Ca2RhSnGe (space group C2/m) by r2SCAN meta-GGA → Im ε_inter at ħω = 3 eV 8.5, Im ε_inter at ħω = 5 eV 5.7
Sc4Rh2AuIn (space group R-3m) by r2SCAN meta-GGA → Im ε_inter at ħω = 0.5 eV 70, Im ε_inter at ħω = 0.75 eV 31, Im ε_inter at ħω = 1 eV 14, Im ε_inter at ħω = 1.25 eV 8.8, Im ε_inter at ħω = 1.5 eV 7.2, Im ε_inter at ħω = 2 eV 6.2
Rb3LiTl2F9 (space group P-3m1) by r2SCAN meta-GGA → Im ε_inter at ħω = 3 eV 0.00, Im ε_inter at ħω = 5 eV 2.2
YCo4Sn2Ge4 (space group I-42m) by r2SCAN meta-GGA → Im ε_inter at ħω = 0.5 eV 37, Im ε_inter at ħω = 0.75 eV 15, Im ε_inter at ħω = 1 eV 9.8, Im ε_inter at ħω = 1.25 eV 10, Im ε_inter at ħω = 1.5 eV 18, Im ε_inter at ħω = 2 eV 25